Computed values

Within DFT (PBEsol), orthorhombic Ag2 F1 Te2 Y1 in Cmmm, No. 65 is found to have a conventional cell volume of 300.8 Å³ and a number of formula units Z of 2.
tetragonal La2 O2 Sb1 in I4/mmm, No. 139 was studied in SevenNet-l3i5 (machine-learned potential), where its conventional cell volume equals 231.6 Å³ and its number of formula units Z equals 2.
tetragonal Mn2 N9 Ni2 Th5 in I4/mmm, No. 139 was studied in r²SCAN+rVV10, where its conventional cell volume (36 atoms) equals 497.5 Å³.
Within revPBE, monoclinic Na1 P2 S6 Sm1 in P21/c, No. 14 is found to have a conventional cell volume (Z = 4) of 974.0 Å³.
hexagonal diamond Si in P63/mmc was studied in PET-MAD-S 1.6 (machine-learned potential), where its conventional cell volume (4 atoms) equals 80.84 Å³.
Within rev-vdW-DF2, rhombohedral Ge1 In2 Te4 in R-3m, No. 166 is found to have a conventional cell volume (hexagonal axes, 21 atoms) of 632.6 Å³.
tetragonal Ba5 O1 Sb2 Te1 in P4/mmm, No. 123 was studied in r²SCAN+rVV10, where its conventional cell volume equals 342.7 Å³ and its number of formula units Z equals 1.
Within r²SCAN+rVV10, rhombohedral LiOCN (lithium cyanate) in R3m, No. 160 is found to have a conventional cell volume (hexagonal axes, Z = 3) of 126.1 Å³.
trigonal As2Se3 (diarsenic triselenide) in P-3m1, No. 164 was studied in r²SCAN+rVV10, where its conventional cell volume (5 atoms) equals 116.8 Å³.
Within DFT (PBEsol), monoclinic Br2 Fe1 Ni1 P2 in Pm, No. 6 is found to have a conventional cell volume of 100.2 Å³, a number of formula units Z of 1 and a volume per atom of 16.70 Å³.
RbAcS2 in P63/mmc was studied in r²SCAN+D4, where its conventional cell volume (8 atoms) equals 262.2 Å³.
Within DFT (r2SCAN), cubic Pd1 Sc1 Zn2 in Fm-3m, No. 225 is found to have a conventional cell volume of 247.2 Å³, a number of atoms in the cell of 16 and a volume per atom of 15.45 Å³.
Within DFT (r2SCAN), cubic Sr1 Y1 Zn2 in Fm-3m, No. 225 is found to have a conventional cell volume of 406.9 Å³ and a number of formula units Z of 4.
monoclinic Pb7 S2 Se2 Te3 in C2/m, No. 12 was studied in DFT (r2SCAN), where its conventional cell volume equals 865.4 Å³ and its number of formula units Z equals 2.
Within DFT (r2SCAN), monoclinic La1 Mn1 O6 Sr1 Ta1 in Pc, No. 7 is found to have a conventional cell volume of 264.0 Å³ and a number of formula units Z of 2.
tetragonal Ba1 Se2 Te1 in P-421m, No. 113 was studied in hybrid DFT (HSE06), where its conventional cell volume equals 240.3 Å³ and its number of atoms in the cell equals 8.
cubic Fe1 Ir1 Mn2 in Fm-3m, No. 225 was studied in DFT (LDA), where its conventional cell volume (16 atoms) equals 188.3 Å³ and its volume per atom equals 11.77 Å³.
Within PET-OMAD-S (machine-learned potential), orthorhombic Mg2 O3 Zn1 in Cmc21, No. 36 is found to have a conventional cell volume of 285.3 Å³, a number of formula units Z of 4 and a volume per atom of 11.89 Å³.
Within DFT (PBEsol), cation-ordered wurtzite Zn3WN4 is found to have a conventional cell volume of 193.7 Å³ and a number of formula units Z of 2.
face-centered cubic molybdenum was studied in CHGNet 0.3.0 (machine-learned potential), where its conventional cell volume equals 64.66 Å³ and its number of atoms in the cell equals 4.
triclinic Ca1 Ge1 O7 Si1 Zr1 in P1, No. 1 was studied in SG4, where its conventional cell volume (Z = 1) equals 142.5 Å³ and its volume per atom equals 12.95 Å³.
tetragonal Al2 Ge3 Os3 in P-4n2, No. 118 was studied in DFT (r2SCAN), where its conventional cell volume (32 atoms) equals 478.4 Å³.
triclinic N1 O5 P1 in P-1, No. 2 was studied in r²SCAN+rVV10, where its conventional cell volume equals 695.5 Å³ and its number of atoms in the cell equals 56.
Within DFT (PBEsol), tetragonal Hg2 S1 Te1 in P-4m2, No. 115 is found to have a conventional cell volume of 119.6 Å³, a number of formula units Z of 1 and a volume per atom of 29.89 Å³.